First-principles data

compound, space group, functional, result
Ag3BiInSn, R3, OFR2, "cell volume (hexagonal axes, Z = 3) 396.2 Å³"
LiSrGaN2, C2/m, r2SCAN, unit cell volume (Z = 12) 777.6 Å³; volume per atom 12.96 Å³
Au8TeS3Se4, P3m1, PBE+D3(BJ), volume of the unit cell 383.5 Å³; number of formula units Z 1
BaGeO2, P-1, r2SCAN, volume of the conventional unit cell (80 atoms) 1477 Å³; volume per atom 18.46 Å³
Au3Cu5, Cmmm, EAM (force field), unit cell volume (Z = 2) 222.1 Å³; volume per atom 13.88 Å³
CdLi4P2, R3m, r²SCAN+rVV10, conventional cell volume (hexagonal axes) 322.3 Å³; number of atoms in the cell 21
Ag2KO4V, I-42m, r2SCAN, volume of the conventional unit cell 243.0 Å³; number of formula units Z 2
magnesium metastannate, P4/mbm, PBEsol, unit cell volume (Z = 2) 118.5 Å³
Sr2CuSb, I4/mmm, optB88-vdW, unit cell volume 241.0 Å³; number of formula units Z 2
Y2MnO2Se2, C2/m, r2SCAN, unit cell volume (14 atoms) 252.1 Å³
MgZn4S5, I-4, PBEsol, unit cell volume 397.6 Å³; number of atoms in the cell 20
Nb6Mo5Co, Immm, r2SCAN, volume of the unit cell (24 atoms) 392.6 Å³
CsI6RbSn, F-43m, PET-OMat-S (machine-learned potential), unit cell volume (36 atoms) 1718 Å³
TiSi3O8, Immm, PBEsol, unit cell volume (24 atoms) 204.1 Å³; volume per atom 8.502 Å³
B6Lu2Mg, P63/mmc, MACE-MPA-0 (machine-learned potential), conventional cell volume 190.7 Å³; number of atoms in the cell 18
BaCuScTe3, Cmcm, HSE06+D3, volume of the conventional unit cell (Z = 4) 657.4 Å³
hcp niobium metal, P63/mmc, PET-OMat-S (machine-learned potential), unit-cell volume (2 atoms) 37.71 Å³
TaMoS3Se, P3m1, LDA, unit cell volume 110.0 Å³; number of atoms in the cell 6
Mg2SSe, Cm, r2SCAN, unit cell volume 583.7 Å³; number of atoms in the cell 24
NbTi2Si6, C222, PET-OMAD-S (machine-learned potential), cell volume (Z = 2) 252.1 Å³; volume per atom 14.01 Å³
PtGeSe, Pca21, r²SCAN+rVV10, unit cell volume 220.8 Å³; number of formula units Z 4; volume per atom 18.40 Å³
LaRbSTe, R3m, WC, "volume of the conventional unit cell (hexagonal axes, 12 atoms) 414.0 Å³"
In2GaAlAs4, P-4m2, r2SCAN, volume of the unit cell 204.0 Å³; number of formula units Z 1; volume per atom 25.50 Å³
B2NSb, Cm, LDA, unit cell volume (Z = 2) 97.77 Å³